Simulation summary

BEEF-vdW run on Al5P3Sb2 (I-4m2) finished: lowest optical phonon frequency at Γ (imaginary shown as negative) = 54.15 cm-1
PET-OMat-S (machine-learned potential) run on L12 zirconium trialuminide (Pm-3m, no. 221), lattice parameters set to ZrPt3 values finished: lowest optical phonon frequency at Γ (imaginary shown as negative) = 221.0 cm-1
r2SCAN run on Rb2CdO2 (Ibam, no. 72), lattice parameters set to Rb2ZnO2 values finished: lowest optical phonon frequency at Γ (imaginary shown as negative) = 51.18 cm-1, mean electronic dielectric constant ε∞ = 3.442, direction-averaged n(0) = 1.855
r2SCAN+D3(BJ) run on titanium dichloride (R3m, no. 160) finished: lowest optical phonon frequency at Γ (imaginary shown as negative) = 201.1 cm-1
EAM (force field) run on ZrNiCu4 (F-43m, no. 216) finished: lowest optical phonon frequency at Γ (imaginary shown as negative) = 61.05 cm-1
MACE-MPA-0+D3(BJ) (machine-learned potential) run on Cu4Sn2Se3STe2 (P1, no. 1) finished: lowest optical phonon frequency at Γ (imaginary shown as negative) = 39.77 cm-1
PBEsol run on B2Al3N3P2 (R3m, no. 160) finished: lowest optical phonon frequency at Γ (imaginary shown as negative) = 97.49 cm-1
PBEsol run on Ga3PSb2 (P3m1, no. 156) finished: lowest optical phonon frequency at Γ (imaginary shown as negative) = 30.57 cm-1
PET-OMat-S (machine-learned potential) run on Zr3MoN4 (Pmm2, no. 25) finished: lowest optical phonon frequency at Γ (imaginary shown as negative) = 142.6 cm-1
r2SCAN run on Rb2H2SSe (Pm, no. 6) finished: lowest optical phonon frequency at Γ (imaginary shown as negative) = 32.08 cm-1, mean electronic dielectric constant ε∞ = 2.749, direction-averaged n(0) = 1.658
LDA run on BaSrZnMoO6 (F-43m, no. 216) finished: lowest optical phonon frequency at Γ (imaginary shown as negative) = -84.33 cm-1
MACE-MPA-0 (machine-learned potential) run on Ca3In2O6 (I4/mmm, no. 139) finished: lowest optical phonon frequency at Γ (imaginary shown as negative) = -155.9 cm-1